Computed values

According to revTPSS, VGaCSi [P3m1] (remark: another spin order may be lower) has a total magnetic moment per formula unit of 0.52 μB.
According to DFT (r2SCAN), Ca2YRuO6 [Cmc21] (remark: the magnetic order is undecided) has a total magnetic moment per formula unit of 0.00 μB.
According to DFT (r2SCAN), CuPO3 [R-3] has a total magnetic moment per formula unit of 0.00 μB.
According to hybrid DFT (HSE06), BaVO2H [P4/mmm] has a total magnetic moment per formula unit of 0.00 μB.
At the DFT (r2SCAN) level, Ti8C3N5 [R-3m] shows a total magnetic moment per formula unit of 0.00 μB.
According to DFT (r2SCAN), Ba2VWO6 [Fm-3m] has a total magnetic moment per formula unit of 0.00 μB.
At the PBEsol+U+SOC level, Cd2Pr [P6/mmm] (remark: other calculations of this phase find no net moment) shows a total magnetic moment per formula unit of 2.78 μB.
At the DFT (r2SCAN) level, Al5RuFe4 [P4/mmm] shows a total magnetic moment per formula unit of 0.00 μB.
According to DFT-PBEsol, AgCoHf4 [P4/mmm] has a total magnetic moment per formula unit of 0.43 μB.
At the DFT-PBE level, CrFeCoSi [F-43m] shows a total magnetic moment per formula unit of 3.0 μB.
At the HSE06+D3 level, Ag2SiSeS2 [Cmc21] shows a total magnetic moment per formula unit of 0.00 μB.
According to r²SCAN+U, MnB4O7 [R-3] has a total magnetic moment per formula unit of 0.00 μB.
According to vdW-DF3-opt2, Ga2HgS2 [R-3m] has a total magnetic moment per formula unit of 0.00 μB.
At the DFT (LDA) level, Ga8Co5 [I-43m] shows a total magnetic moment per formula unit of 0.00 μB.
According to DFT (r2SCAN), Ca3Al3SbSi2O14 [P321] has a total magnetic moment per formula unit of 0.00 μB.
According to DFT (r2SCAN), CsErO3H2 [Cmc21] (remark: 4f moments left out) has a total magnetic moment per formula unit of 0.00 μB.